Computed values

Within r²SCAN, Zr$_{2}$Rh$_{3}$Al$_{9}$ (space group C2/c, monoclinic) is found to have a plasma energy ħω_p of 0.94 eV, a root mean square (RMS) electron velocity on the Fermi surface of 2.01 ×10⁵ m/s, an electrical resistivity times electron MFP of 130 ×10⁻¹⁶ Ω m², a min. plasma freq. of 0.90 eV, a max. plasma freq. of 0.99 eV and a best-axis ρλ of 119 ×10⁻¹⁶ Ω m².
$\mathrm{Sb_{Ge}}$ in wurtz-stannite Ag$_{2}$CdGeS$_{4}$ was studied in r2SCAN with HSE06 band edges, where its 300 K emission peak width (FWHM) for capture of a VBM hole by the 0 charge state equals 0.38 eV.